| Crystal | Space group | System | Functional | Electronic heat capacity coefficient γ [mJ/(mol K²)] | measured |
|---|---|---|---|---|---|
| Zr2IrRu3 | R-3m | - | PBEsol+DMFT | 24.576 | - |
| W3Nb | P4/mmm | - | PBEsol+DMFT | 3.612 | - |
| Cu5PtCo | R3m | - | PBEsol+DMFT | 46.340 | - |
| Fe2CaC2 | I4/mmm | at 4 GPa | PBEsol+DMFT | 6.335 | - |
| CoMo2Ti | Imm2 | - | PBEsol+DMFT | 23.044 | - |
| CuCoAgW | F-43m | - | PBEsol+DMFT | 28.844 | - |
| TiNb2Ba3O9 | P-3m1 | at 5 GPa | PBEsol+DMFT | 14.06 | - |
| CuV2CS2 | P3m1 | - | PBEsol+DMFT | 8.238 | - |
| ZnPd2Y3 | P4/mmm | - | PBEsol+DMFT | 9.672 | - |
| Co3Ag2Cu2 | Cm | at 15 GPa | PBEsol+DMFT | 86.52 | - |
| VZr2N2 | C2/m | (110)-oriented surface, 8.2 Å film | PBEsol+DMFT | 9.575 | - |
| Ba2HfNbO6 | Fm-3m | - | PBEsol+DMFT | 10.91 | - |
| Al2CuRh3 | P4/mmm | - | PBEsol+DMFT | 7.476 | - |
| Pd | - | +0.8% uniaxial strain along [111] | PBEsol+DMFT | 6.794 | unstrained Pd (Fm-3m): Sommerfeld coefficient = 9.9 mJ/(mol K²) (low-temperature heat capacity) |
| PtFe2Ta | P4/mmm | - | PBEsol+DMFT | 28.552 | - |
| Ni2BiSbAsP | P21 | - | PBEsol+DMFT | 5.442 | - |
| Mo2HfN2 | Immm | - | PBEsol+DMFT | 6.895 | - |
| beta-Cr2N | P-31m | - | PBEsol+DMFT | 12.618 | - |
| Sn2Ni | R-3m | on the lattice of AuSn2 | PBEsol+DMFT | 4.947 | - |
| Sn2Rh3Ca | P6/mmm | on the lattice of CaRh3Ge2 | PBEsol+DMFT | 4.386 | - |
| RuIn2 | P4/mmm | - | PBEsol+DMFT | 3.453 | - |
| BiCoS | Pmn21 | +1.5% biaxial strain in the (010) plane | PBEsol+DMFT | 2.910 | - |
| fct PtCo | - | +4.5% biaxial strain in the (001) plane | PBEsol+DMFT | 56.68 | - |
| AlCo2Ru | Fm-3m | (110)-oriented surface, 8.2 Å film | PBEsol+DMFT | 84.92 | - |
| Mo5W2Ta | P4/mmm | - | PBEsol+DMFT | 10.112 | - |
| CoTi2 | - | (001) surface slab, about 10 Å thick ({100} on the underlying cubic axes), with Zr for the outermost Ti | PBEsol+DMFT | 24.264 | - |
| WNbAsP | Imm2 | - | PBEsol+DMFT | 4.204 | - |
| Ga4Co2Fe | I4/mmm | - | PBEsol+DMFT | 21.056 | - |
| Sn2Ru2LaY | P4mm | - | PBEsol+DMFT | 11.172 | - |
| AuRuBa2 | R3m | - | PBEsol+DMFT | 8.144 | - |
| TiZrSb | P4/nmm | - | PBEsol+DMFT | 5.442 | - |
| InCuAg2S4 | I-42m | +1.6% biaxial strain in the (001) plane, other dimensions held | PBEsol+DMFT | 17.656 | - |